First-principles data

According to SevenNet-l3i5 (machine-learned potential), L21 InAg2La has a unit cell volume of 383.3 Å³ and a number of atoms in the cell of 16. According to MACE-MPA-0 (machine-learned potential), Zn3BeTe4 in Cc has a cell volume of 895.9 Å³, a number of atoms in the cell of 32 and a volume per atom of 28.00 Å³. At the MS1 level, ilmenite-type NiMnO3 in R-3 shows a unit-cell volume (hexagonal axes, Z = 6) of 282.1 Å³. According to LDA, Al4KO6I in P6/mmm has a unit cell volume of 227.0 Å³ and a number of formula units Z of 1.